{"formula": "tetragonal Au5Li4", "sg": "I4/mmm", "xc": "PET-MAD-S 1.6 (machine-learned potential)", "compression modulus [GPa]": 66}
{"formula": "Sr2MnTiO5", "sg": "Ima2", "xc": "r²SCAN+U", "compression modulus [GPa]": 120}
{"formula": "hexagonal DyPdIn", "sg": "P-62m", "xc": "DFT (r2SCAN)", "compression modulus [GPa]": 97}
{"formula": "tetragonal Mn7SnN2", "sg": "P4/mmm", "xc": "DFT (r2SCAN)", "compression modulus [GPa]": 103}
{"formula": "orthorhombic ordered Sr0.5Ca0.5CO3", "sg": "Pmc21", "xc": "DFT (r2SCAN)", "compression modulus [GPa]": 76}
{"formula": "orthorhombic Sc2Ga3AlN6", "sg": "Cmmm", "xc": "PET-OMat-S (machine-learned potential)", "compression modulus [GPa]": 198}
{"formula": "tetragonal Ta2NbMn3", "sg": "P4/mmm", "xc": "DFT (r2SCAN)", "compression modulus [GPa]": 246}
{"formula": "rhombohedral InSbTe3", "sg": "R3m", "xc": "r²SCAN+rVV10", "compression modulus [GPa]": 30}